Calculated properties

1. SrAlSiN3 (P21, #4): DFT (r2SCAN) volume of the unit cell 146.6 Å³, number of formula units Z 2
2. Zr3Ti3CN2 (P31m): DFT-PBEsol cell volume 128.8 Å³, number of formula units Z 1, volume per atom 14.31 Å³
3. Ta-W-Mn compound Ta2WMn (Pmma, #51): DFT-PBEsol unit cell volume 122.3 Å³, number of atoms in the cell 8
4. SrNbNO2 (P4mm, #99): vdW-DF3-opt2 conventional cell volume (Z = 1) 68.90 Å³
5. Ca-Pd-Au compound Ca3Pd2Au (P4/mmm, #123): DFT (r2SCAN) cell volume V 133.1 Å³, number of atoms in the cell 6
6. indium aluminum antimonide (In6AlSb7) (R3m, #160): DFT (r2SCAN) unit-cell volume (hexagonal axes) 1444 Å³, number of atoms in the cell 42, volume per atom 34.38 Å³
7. delta-tantalum nitride (Fm-3m, #225): PET-MAD-S 1.6 (machine-learned potential) unit cell volume (8 atoms) 84.84 Å³
8. Mg4La2PdPt (Amm2): hybrid DFT (HSE06) volume of the conventional unit cell (Z = 2) 378.5 Å³
9. Ti-Ni-Zn-Al compound Ti2Ni4ZnAl (P-3m1, #164): HISS volume of the unit cell 102.8 Å³, number of formula units Z 1, volume per atom 12.84 Å³
10. La2Cs2SeSTe2 (Pm, #6): r2SCAN+D4 conventional cell volume (8 atoms) 308.6 Å³
11. Pb4Sn2Te3Se3 (C2/m): PET-OMat-S (machine-learned potential) cell volume V (24 atoms) 765.7 Å³, volume per atom 31.90 Å³
12. Cu3SbS4 (P-43m, #215): DFT (r2SCAN) unit cell volume (Z = 1) 155.1 Å³
13. ScNi2In2 (P-3m1): DFT (r2SCAN) volume of the conventional unit cell (5 atoms) 87.75 Å³
14. Si2GeC (P-4m2, #115): DFT-PBE unit cell volume 61.12 Å³, number of formula units Z 1, volume per atom 15.28 Å³
15. calcium zinc zirconium oxide (Ca7ZnZr12O32) (Cm, #8): DFT (r2SCAN) cell volume 1486 Å³, number of atoms in the cell 104
16. Cu4AlGaS6 (Cm): DFT (r2SCAN) unit cell volume 435.5 Å³, number of atoms in the cell 24
17. La-Ir-Al compound LaIrAl6 (P4/mmm, #123): DFT (r2SCAN) unit cell volume 154.9 Å³, number of atoms in the cell 8
18. yttrium rhodium silicide (Y2Rh3Si) (R-3m, #166): hybrid DFT (HSE06) volume of the conventional unit cell (hexagonal axes) 307.6 Å³, number of formula units Z 3
19. YCuSe2 (P3m1): hybrid DFT (HSE06) volume of the conventional unit cell 93.84 Å³, number of formula units Z 1, volume per atom 23.46 Å³
20. Ti4Pd2Si3Ge (Amm2): r2SCAN+SOC unit-cell volume 299.2 Å³, number of formula units Z 2
21. hexagonal potassium bismuthide (P63/mmc, #194): r2SCAN+rVV10 unit cell volume (Z = 2) 353.0 Å³
22. zinc tin tungsten selenide (ZnSnWSe5) (C2, #5): r2SCAN+rVV10 cell volume 1510 Å³, number of formula units Z 8
23. Zr2SiH (I4/mcm, #140): DFT-PBEsol unit-cell volume 234.9 Å³, number of formula units Z 4
24. MgHg4SeTe4 (Imm2, #44): GAM unit cell volume 741.5 Å³, number of atoms in the cell 20